Simulation summary

Crystal  Space group  Method  AFQMC correction to the cohesive energy [eV per atom]
Mg2BN2Br  C2/c, monoclinic  AFQMC on cohesion (against r2SCAN)  -0.02
double perovskite Ba2YSbO6  Fm-3m  AFQMC on cohesion (against r2SCAN)  0.02